Simulation summary

TiPb2O6 (space group P42/mnm); r2SCAN; conventional cell volume (18 atoms) 229.7 Å³; volume per atom 12.76 Å³
CoCaC (space group P4/nmm); r2SCAN; conventional cell volume 92.64 Å³; number of atoms in the cell 6
Sr2Pt2GaGe (space group P4mm); HSE06; unit-cell volume 146.7 Å³; number of atoms in the cell 6
wurtzite MgTe; OFR2; volume of the conventional unit cell (4 atoms) 131.8 Å³
Ag3Ca3As2P (space group P-62m); SevenNet-0 (machine-learned potential); unit cell volume (Z = 1) 191.6 Å³
InNaTe2 (space group I-42d); r2SCAN; unit cell volume 613.8 Å³; number of atoms in the cell 16
AlSiP (space group Cm); PET-OMAD-S (machine-learned potential); cell volume V (12 atoms) 244.9 Å³
PbCsBr3 (space group Cmcm); PET-OMat-S (machine-learned potential); unit cell volume 814.7 Å³; number of formula units Z 4
Ga2Ru2La7 (space group Imm2); r2SCAN; cell volume 635.4 Å³; number of formula units Z 2; volume per atom 28.88 Å³
Y2ScSbO7 (space group Imma); r2SCAN; conventional cell volume 554.0 Å³; number of atoms in the cell 44
PdSi2 (space group Fm-3m); PET-OMAD-S (machine-learned potential); unit cell volume 190.5 Å³; number of atoms in the cell 12
Mn5Te8 (space group P-3m1); r2SCAN; unit-cell volume 349.1 Å³; number of formula units Z 1; volume per atom 26.85 Å³
Mo3W2V3 (space group Immm); r2SCAN; cell volume V (Z = 2) 235.8 Å³; volume per atom 14.74 Å³
Mo3Ti (space group P2/m); EAM (force field); unit-cell volume (4 atoms) 64.31 Å³
TiO2(B) (space group C2/m); Buckingham (force field); conventional cell volume 286.5 Å³; number of formula units Z 8
rock-salt HoN; LDA; cell volume 109.1 Å³; number of formula units Z 4